DFT results

crystal  symmetry  system  method  median mean free path of heat carriers [nm]  median speed of heat-carrying phonons [km/s]  median heat-carrier lifetime [ps]
MgInGaSe4  I-4, #82  at 300 K  r²SCAN+rVV10  78  1.9  37